Crystal  Symmetry  Case  experimental value  Functional  Result
L12 TiIr3  Pm-3m  -  -  DFT-PBEsol  lowest optical-branch frequency at the BZ center (negative for an imaginary mode) 133.4 cm-1; coefficient of linear expansion at 300 K averaged over the three principal axes 6.525 ×10⁻⁶ K⁻¹; Grüneisen constant γ at 300 K 2.271; isobaric heat capacity at 300 K 97.32 J/(mol K); absolute entropy at 298.15 K 130.24 J/(mol K)
Zr5BSb3  P63/mcm  -  -  PET-MAD, by thermodynamic integration  melting temperature Tm calculated with a foundation potential 2311 K; melting enthalpy ΔHm from a foundation-model potential 349.2 kJ/mol; volume change on melting (universal potential) 11.0 %
LiSmCu2P2 (lithium samarium copper phosphide)  P-3m1  -  -  PBEsol, quasi-harmonic to first order, at constant pressure, with the electrons' part, if any  constant-pressure heat capacity at 300 K calculated with PBEsol 138.6 J/(mol K)
LuNi2 Laves phase  Fd-3m  -  -  DFT-PBEsol  lowest optical-branch frequency at the BZ center (negative for an imaginary mode) 117.7 cm-1; coefficient of linear expansion at 300 K averaged over the three principal axes 11.61 ×10⁻⁶ K⁻¹; Grüneisen constant γ at 300 K 1.779; isobaric heat capacity at 300 K 73.68 J/(mol K); absolute entropy at 298.15 K 104.94 J/(mol K)
tantalum trialuminide (TaAl3)  P4/mmm  -  TaAl3 (I4/mmm): linear thermal expansion coefficient = 11.7 10⁻⁶/K  PET-OMAD-S (machine-learned potential)  lowest optical-branch frequency at the BZ center (negative for an imaginary mode) 76.23 cm-1; coefficient of linear expansion at 300 K averaged over the three principal axes 16.57 ×10⁻⁶ K⁻¹; Grüneisen constant γ at 300 K 2.301; isobaric heat capacity at 300 K 93.76 J/(mol K); absolute entropy at 298.15 K 110.28 J/(mol K)
defect chalcopyrite cadmium gallium sulfide (CdGa2S4)  -  pressurized to 6 GPa  CdGa2S4 (I-4) at ambient pressure: heat capacity = 162 J/(mol K) (300 K), standard entropy = 226.1 J/(mol K) (298 K, heat capacity integration)  PET-OMAD-S (machine-learned potential)  lowest optical-branch frequency at the BZ center (negative for an imaginary mode) 81.37 cm-1; coefficient of linear expansion at 300 K averaged over the three principal axes 6.071 ×10⁻⁶ K⁻¹; Grüneisen constant γ at 300 K 0.648; isobaric heat capacity at 300 K 155.19 J/(mol K); absolute entropy at 298.15 K 204.54 J/(mol K)
Ca3Y6Cu5Si5 (calcium yttrium copper silicide)  P-6m2  element: Ca  -  a learned potential, harmonic, at constant volume, on a structure that the potential relaxed and DFT didn't  constant-volume heat capacity CV at 298 K (MLIP, harmonic approximation) 443 J/(mol K)
intermetallic Ni3OsAl4  Im-3m  -  -  DFT-PBEsol  coefficient of linear expansion at 300 K averaged over the three principal axes 9.986 ×10⁻⁶ K⁻¹; Grüneisen constant γ at 300 K 1.903; isobaric heat capacity at 300 K 182.56 J/(mol K); absolute entropy at 298.15 K 206.08 J/(mol K)
AlB2-type zirconium boride (ZrB2)  P6/mmm  pressurized to 7.5 GPa  ZrB2 (C32, P6/mmm) at ambient pressure: heat capacity = 48.2 J/(mol K) (298 K); ZrB2 (P6/mmm) at ambient pressure: linear thermal expansion coefficient = 5.69 10⁻⁶/K (298 to 773 K); ZrB2 (hexagonal, P6/mmm) at ambient pressure: linear thermal expansion coefficient = 6.8 10⁻⁶/K (in the basal plane, 298 to 1273 K), linear thermal expansion coefficient = 5.9 10⁻⁶/K (along c, 298 to 1273 K)  DFT-PBEsol  lowest optical-branch frequency at the BZ center (negative for an imaginary mode) 479.9 cm-1; coefficient of linear expansion at 300 K averaged over the three principal axes 4.054 ×10⁻⁶ K⁻¹; CTE perpendicular to c at 300 K 3.477 ×10⁻⁶ K⁻¹; CTE ∥ c at 300 K 5.209 ×10⁻⁶ K⁻¹; Grüneisen constant γ at 300 K 1.291; isobaric heat capacity at 300 K 46.83 J/(mol K)
intermetallic NbV3  Fm-3m  -  -  DFT-PBEsol  coefficient of linear expansion at 300 K averaged over the three principal axes 8.309 ×10⁻⁶ K⁻¹; Grüneisen constant γ at 300 K 1.638; isobaric heat capacity at 300 K 99.24 J/(mol K); absolute entropy at 298.15 K 126.92 J/(mol K)
Nb3Te4  P63/m  -  -  a learned potential, quasi-harmonic to first order, at constant pressure, on a structure that the potential relaxed and DFT didn't  molar heat capacity Cp at 300 K using a machine-learning force field 168.0 J/(mol K)
trigonal lithium metaniobate (LiNbO3)  -  pressurized to 8 GPa  LiNbO3 (R3c) at ambient pressure: linear thermal expansion coefficient = 11.1 10⁻⁶/K (polycrystal, 293 K), heat capacity = 93 J/(mol K) (single crystal, congruent composition); LiNbO3 (hexagonal, R3c) at ambient pressure: standard entropy = 85.4 J/(mol K) (298 K)  DFT-PBEsol  lowest optical-branch frequency at the BZ center (negative for an imaginary mode) 165.6 cm-1; coefficient of linear expansion at 300 K averaged over the three principal axes 8.148 ×10⁻⁶ K⁻¹; Grüneisen constant γ at 300 K 1.202; isobaric heat capacity at 300 K 92.40 J/(mol K); absolute entropy at 298.15 K 80.15 J/(mol K)
KCdP (potassium cadmium phosphide)  P63/mmc  element: K  -  PBEsol, harmonic  edge ratio ν_high/ν_low of the lowest-frequency vibrational band gap calculated with PBEsol (1 if no gap opens) 1.65; ZPE (PBEsol) 26.2 meV atom⁻¹; S_vib (298 K, PBEsol) 119.7 J/(mol K); PBEsol potassium phonon band center 105 cm-1; mean force constant of K (PBEsol) 27 N/m; single-axis r.m.s. vibration amplitude of potassium at 0 K calculated with the PBEsol functional 0.0664 Å
Cs2Na2BaSb2 (cesium sodium barium antimonide)  R-3m  element: Ba  -  r2SCAN+rVV10, harmonic  edge wavenumber ratio ν_high/ν_low for the first gap in the r2SCAN lattice vibration spectrum (1 in the absence of a gap) 1.36; vibrational zero-point energy at the r²SCAN level 16.4 meV atom⁻¹; phonon entropy at 298 K calculated with r2SCAN 350.0 J/(mol K); mean vibration frequency of barium atoms with the r²SCAN meta-GGA 64 cm-1; mean force constant of Ba (r2SCAN) 42 N/m; square root of the one-axis MSD of barium atoms at 0 K calculated with the r²SCAN functional 0.0486 Å
Co2NiBe2B  P-3m1  -  -  r2SCAN, harmonic, at constant volume  harmonic heat capacity CV at 298 K (r2SCAN) 114.0 J/(mol K)
KRhTe2 (potassium rhodium telluride)  P-3m1  element: Te  -  a learned potential, harmonic, on a structure that the potential relaxed and DFT didn't  upper-to-lower edge frequency ratio of the lowest phonon band gap (machine-learning potential, 1 if no gap) 1.09; zero-point energy from a machine-learned potential 25.2 meV atom⁻¹; vibrational contribution to the entropy at T = 298 K (ML potential) 152.4 J/(mol K); Te phonon band center (MLIP) 122 cm-1; MLIP-predicted per-axis RMS thermal displacement of Te atoms at 298 K 0.089 Å
intermetallic LiScZn6  Fm-3m  -  -  a learned potential, harmonic, at constant volume, on a structure that the potential relaxed and DFT didn't  constant-volume heat capacity CV at 298 K (MLIP, harmonic approximation) 190.4 J/(mol K)
SiSn  P-6m2  -  -  PET-OMAD-S (machine-learned potential)  absolute entropy at 298.15 K 65.16 J/(mol K)
intermetallic TaMo2  I4/mmm  -  -  PET-OMAD-S (machine-learned potential)  lowest optical-branch frequency at the BZ center (negative for an imaginary mode) 160.2 cm-1; coefficient of linear expansion at 300 K averaged over the three principal axes 5.271 ×10⁻⁶ K⁻¹; CTE perpendicular to c at 300 K 5.001 ×10⁻⁶ K⁻¹; CTE ∥ c at 300 K 5.809 ×10⁻⁶ K⁻¹; Grüneisen constant γ at 300 K 1.530; isobaric heat capacity at 300 K 70.68 J/(mol K)
TaTiC2 (tantalum titanium carbide)  P4/mmm  -  -  PET-OMAD-S (machine-learned potential)  coefficient of linear expansion at 300 K averaged over the three principal axes 6.685 ×10⁻⁶ K⁻¹; Grüneisen constant γ at 300 K 1.923; isobaric heat capacity at 300 K 71.96 J/(mol K); absolute entropy at 298.15 K 66.36 J/(mol K)
ZrSe2S  Pnma  -  -  a learned potential, harmonic, on a structure that the potential relaxed and DFT didn't  upper-to-lower edge frequency ratio of the lowest phonon band gap (machine-learning potential, 1 if no gap) 1.04; zero-point energy from a machine-learned potential 34.8 meV atom⁻¹; vibrational contribution to the entropy at T = 298 K (ML potential) 129.2 J/(mol K)
BaLa2PtO5 (barium lanthanum platinum oxide)  P4/mbm  element: Ba  -  PBEsol, harmonic, at constant volume  harmonic Cv(298 K) from PBEsol 191.7 J/(mol K)
RuOs3Al4  Im-3m  -  -  DFT-PBEsol  coefficient of linear expansion at 300 K averaged over the three principal axes 7.384 ×10⁻⁶ K⁻¹; Grüneisen constant γ at 300 K 1.946; isobaric heat capacity at 300 K 183.44 J/(mol K); absolute entropy at 298.15 K 217.12 J/(mol K)
LaRu4P12  Im-3  -  -  PBEsol, quasi-harmonic to first order, at constant pressure, with the electrons' part, if any  constant-pressure heat capacity at 300 K calculated with PBEsol 364 J/(mol K)